1. Ti11O18 (P1, No. 1): r2SCAN (remark: the magnetic order is undecided) total magnetic moment 0.33 μB/formula unit
2. WO3(N2O4) (P-1): r2SCAN+rVV10 total magnetic moment 0.00 μB/formula unit
3. vanadium oxymonochloride (Pmmn, No. 59): rev-vdW-DF2 (remark: other calculations of this phase find no net moment) total magnetic moment 2.00 μB/formula unit
4. Hf3CuCo2 (P-3m1, No. 164): PBEsol total magnetic moment 0.50 μB/formula unit
5. Mn5B2Ge (I4/mcm): SCAN+rVV10 total magnetic moment 10.47 μB/formula unit
6. SrCaBi (I4/mmm, No. 139): r2SCAN+rVV10 total magnetic moment 0.00 μB/formula unit
7. Si3S7 (P21/c): r2SCAN+rVV10 total magnetic moment 0.00 μB/formula unit
8. lanthanum gadolinium oxide (P2_1/c, No. 14): r2SCAN total magnetic moment 0.00 μB/formula unit
9. Tl5Se3 (I4/mcm, No. 140): r2SCAN total magnetic moment 0.00 μB/formula unit
10. Sn3SbAs (P-3m1, No. 164): r2SCAN+rVV10 total magnetic moment 0.00 μB/formula unit
11. FePd2Au (R-3m, No. 166): optPBE-vdW (remark: another spin order may be lower) total magnetic moment 3.62 μB/formula unit
12. Ni2Mo3O8 (P6_3mc, No. 186): LDA total magnetic moment 0.00 μB/formula unit
13. MgBeSi2P4 (I-4, No. 82): r2SCAN total magnetic moment 0.00 μB/formula unit
14. yttrium hypocarbide (P-3m1, No. 164): r2SCAN+rVV10 total magnetic moment 0.00 μB/formula unit
15. Na4OCl2 (I4/mmm): r2SCAN+rVV10 total magnetic moment 0.00 μB/formula unit
16. cobalt ferrite (Fd-3m, No. 227): PBE total magnetic moment 5.00 μB/formula unit
17. TlPbF3 (R-3c, No. 167): r2SCAN+rVV10 total magnetic moment 0.00 μB/formula unit
18. MnCoSe (F-43m, No. 216): LDA (remark: another spin order may be lower) total magnetic moment 4.00 μB/formula unit
19. Nb3W3Mo3Mn2Fe (Imm2, No. 44): PBEsol (remark: another spin order may be lower) total magnetic moment 0.75 μB/formula unit
20. BaNiPu2N4 (Cmcm): r2SCAN total magnetic moment 6.0 μB/formula unit
21. NiGeO3 (R-3, No. 148): r2SCAN+SOC (remark: other calculations of this phase find no net moment) total magnetic moment 2.00 μB/formula unit
22. Cu3MnSe4 (P-43m, No. 215): r2SCAN+rVV10 total magnetic moment 2.0 μB/formula unit
23. LiLaTi2O6 (Pmc2_1, No. 26): r2SCAN+U total magnetic moment 0.00 μB/formula unit
24. Cu2Cr3SbS8 (R-3m, No. 166): PBEsol+SOC (remark: other calculations of this phase find no net moment) total magnetic moment 8.17 μB/formula unit